| Crystal | Space group | Case | Method | Remark | Paramagnet's resistivity at 600 K by DMFT [μΩ cm] | Paramagnet's Seebeck coefficient at 600 K by DMFT [μV/K] |
|---|---|---|---|---|---|---|
| V-Mn-Co-Ga compound VMnCoGa | F-43m, No. 216 | j: 1.1, double counting: fixed, bands: r2scan, kelvin: 600 | r2SCAN+DMFT at 600 K with J = 1.1 eV and a fixed double counting, paramagnetic, with an assumed rate for phonons | with mostly assumed scattering | 329 | 12 |